Calculations on chalcopyrite zinc tin arsenide with r2SCAN+rVV10 yield a unit cell volume of 399.4 Å³ and a number of atoms in the cell of 16.
With r2SCAN+rVV10, we obtain for Cs3CdBr5 in I4/mcm a unit cell volume (Z = 4) of 1408 Å³.